Calculated properties

compound  symmetry  method  refractive index (589 nm, 44° from c)  refractive index for 589 nm light polarised at an angle of 44° to the b-axis  refractive index (589 nm, 47° from c)
C12H12Cl3FN4O3S  P1  r2SCAN+rVV10 shifted to the HSE06 gap  1.65  1.80  1.90